Simulation summary

cubic TiSc3N4 in Pm-3m | PET-OMAD-S (machine-learned potential) | cell volume (Z = 1) 84.57 Å³
trigonal RhKRb2Cl6 in P-3m1 | HSEsol | cell volume V 322.1 Å³ | number of atoms in the cell 10
tetragonal MoS3 in P-421m | WC | unit-cell volume (16 atoms) 402.5 Å³
monoclinic Ni5Pt2Ru2 in C2/m | MACE-MPA-0 (machine-learned potential) | unit cell volume 230.4 Å³ | number of formula units Z 2
monoclinic MgB2S4 in P21/c | r2SCAN | unit cell volume 499.2 Å³ | number of formula units Z 4 | volume per atom 17.83 Å³
monoclinic ordered Ga0.25In0.75P0.25Sb0.5As0.25 in Pm | r2SCAN+D3(BJ)-ATM | cell volume V (8 atoms) 231.9 Å³ | volume per atom 28.99 Å³
hexagonal InAlO3 in P63/mmc | PBE | cell volume V (10 atoms) 112.5 Å³ | volume per atom 11.25 Å³
A15 Nb3Ge | r2SCAN | conventional cell volume (Z = 2) 136.2 Å³
orthorhombic ZnMgGeO4 in Imma | PBEsol | unit cell volume (Z = 4) 296.4 Å³ | volume per atom 10.59 Å³
triclinic ordered Hf0.25Zr0.75Se2 in P1 | AM05 | volume of the unit cell (12 atoms) 272.1 Å³
ferroelectric NbLiO3 in R3c | SevenNet-0 (machine-learned potential) | unit cell volume (hexagonal axes, 30 atoms) 334.0 Å³
Zr2AgZn in P4/mmm | AM05 | volume of the unit cell 73.16 Å³ | number of formula units Z 1
γ′-Ni4N | SevenNet-l3i5 (machine-learned potential) | unit cell volume (5 atoms) 51.20 Å³
LaOCl in P4/nmm | PBE | cell volume (6 atoms) 120.4 Å³ | volume per atom 20.07 Å³
tetragonal Au2Ru2V3 in I4/mmm | r2SCAN | volume of the unit cell (Z = 2) 207.6 Å³
CaCr2O4 in Cmcm | r2SCAN+U | cell volume V 288.7 Å³ | number of atoms in the cell 28